Computed values

crystal; symmetry; functional; remark; result
Sc5As4Se; Immm; r2SCAN+rVV10; -; magnetic moment 0.00 μB/formula unit
ThMn2GaGe; P4/nmm; DFT-r2SCAN; -; magnetic moment 0.00 μB per formula unit
Mn4Ga5Al4Si2; P-1; DFT-r2SCAN; -; magnetic moment per formula unit 0.00 μB
Sc2Zr3Si3; P6_3/mcm; DFT-r2SCAN; -; net moment 0.00 μB per formula unit
Lu3BeSiAsS6; P63; r2SCANh; -; total spin moment per formula unit 0.00 μB
YNb2O6; Pmc2_1; DFT-r2SCAN; the magnetic order is undecided; magnetic moment 1.00 μB per formula unit
(CH3F)2(Cl2); P2_1/c; rev-vdW-DF2; -; total magnetic moment per formula unit 0.00 μB
fluorite cadmium difluoride; Fm-3m; r2SCAN+rVV10; -; magnetic moment 0.00 μB/formula unit
terbium oxide hydroxide (TbO(OH)); P2_1/m; rev-vdW-DF2; 4f moments left out; net moment per formula unit 0.00 μB
tetragonal sodium metatantalate; -; DFT-r2SCAN; -; net moment per formula unit 0.00 μB
Ca3Fe3As5P; P-1; DFT-r2SCAN; -; total magnetic moment 0.00 μB/formula unit
CrFe2Si; I4/mmm; optPBE-vdW; another spin order may be lower; magnetic moment 1.99 μB per formula unit